| Crystal | Symmetry | Method | Result |
|---|---|---|---|
| CmAg5 | F-43m | r2SCAN | net moment 7.41 μB per formula unit; magnetisation 0.73 T; spin polarisation at Fermi level -30 % |
| CrCm2O6 | C2/c | r2SCAN | net moment 0.00 μB per formula unit |
| KPdCmO3 | C2/m | r2SCAN | net moment 0.00 μB per formula unit |